hexagonal ScRbPH [P63mc, no. 186] | DFT (r2SCAN) | formation enthalpy: -0.79 eV per atom